Simulation summary

TaRh₂Co (space group No. 40)
functional: hybrid DFT (HSE06)
remark: doubtful: the cells may be in different spin or electronic states, so their differences needn't come from the stated change
unit cell volume (16 atoms): 215.2 Å³

HfTaCP (space group Pm)
functional: DFT (r2SCAN)
unit cell volume: 226.9 Å³
number of formula units Z: 4

Ag₂CdGeS₄ (space group No. 33)
functional: hybrid DFT (HSE06)
unit cell volume: 746.9 Å³
number of formula units Z: 4
volume per atom: 23.34 Å³

CaMn2Ge2 (space group I4/mmm)
functional: MACE-MPA-0 (machine-learned potential)
unit cell volume: 175.1 Å³
number of atoms in the cell: 10
volume per atom: 17.51 Å³

MgGdPtGe₂ (space group No. 119)
functional: MS-PBEl
unit cell volume (Z = 2): 188.0 Å³

In₄IBr₃ (space group No. 65)
functional: r2SCAN+rVV10
unit cell volume: 584.3 Å³
number of formula units Z: 2

Hf3Zr2TiCu6 (space group Cmm2)
functional: DFT-PBEsol
unit cell volume (Z = 2): 386.3 Å³

Sr₂MnSeO₆ (space group No. 12)
functional: PBE+U
unit cell volume: 248.6 Å³
number of atoms in the cell: 20

ordered CaSe₀.₅Te₀.₅ (space group No. 123)
functional: DFT (LDA)
unit cell volume (4 atoms): 109.8 Å³

cotunnite HfO2 (space group Pnma)
functional: SevenNet-0 (machine-learned potential)
unit cell volume (Z = 4): 121.5 Å³
volume per atom: 10.12 Å³

EuAl₂Se₂S₂ (space group No. 66)
functional: r2SCAN+rVV10
unit cell volume: 681.0 Å³
number of formula units Z: 4

CsCl-type CsBr (space group No. 221)
functional: DFT (r2SCAN)
unit cell volume: 80.84 Å³
number of formula units Z: 1